Sn₃CdS₄ (P4̄3m, cubic) by PET-OMat-S (machine-learned potential) → volume of the conventional unit cell 261.3 Å³, number of formula units Z 1
NbMo5IrPt (Pmm2) by PET-OMat-S (machine-learned potential) → unit cell volume 127.0 Å³, number of atoms in the cell 8, volume per atom 15.88 Å³